Simulation summary

## Pt7Co4 (P-1)
PET-OMat-S (machine-learned potential) results
volume of the conventional unit cell: 155.5 Å³
number of atoms in the cell: 11

## monoclinic AlGa3SnSb2Te (Cm, no. 8)
GGA-PBEsol results
unit cell volume: 467.2 Å³
number of atoms in the cell: 16
volume per atom: 29.20 Å³